Mn<sub>4</sub>GaGe [Cmcm] / SevenNet-l3i5 (machine-learned potential) / unit cell volume (24 atoms) 324.1 Å³
TiIr<sub>2</sub>Ge [Fm-3m] / vdW-DF2 / unit cell volume (16 atoms) 262.5 Å³